- TiMoSe$_{2}$Te$_{2}$ (No. 156): r²SCAN+rVV10 mean atomic volume 24.1 Å³/atom
- MgAgCu2, (100) film, about 10 Å thick ({110} on the underlying tetragonal axes), with In for the outermost Ag: HSE06 electronic DOS in a window of about ±0.2 eV centered on the Fermi energy 0.243 states/eV per atom
- AgScW$_{2}$O$_{8}$ (No. 1): r²SCAN mean Bader charge on silver atoms 0.78 e, mean Bader charge on scandium atoms 2.18 e, mean Bader charge on tungsten atoms 3.06 e, mean Bader charge on oxygen atoms -1.13 e
- C18H10F2N2O4 (P-1): r²SCAN+rVV10 hole mass along the a-axis 2.6 m₀
- C$_{2}$H$_{9}$NO$_{6}$P$_{2}$ (No. 2): r²SCAN+rVV10 mean atoms-in-molecules (AIM) basin volume for C 9.5 Å3, mean atoms-in-molecules (AIM) basin volume for H 3.4 Å3, mean atoms-in-molecules (AIM) basin volume for P 3.4 Å3, mean atoms-in-molecules (AIM) basin volume for O 17.2 Å3, mean atoms-in-molecules (AIM) basin volume for N 11.4 Å3
- PrMgPb (I4/mmm): r²SCAN heat of formation -0.62 eV atom⁻¹
- a-Sc$_{0.8}$Ba$_{0.2}$O$_{1.4}$/4H-SiC insulator-semiconductor interface: dielectric-dependent PBE0 (remark: a learned potential made the glass) computed insulator band gap 5.605 eV
- LiScO$_{2}$ (No. 166): r²SCAN shear modulus of elasticity 71 GPa, modulus of elasticity in tension 177 GPa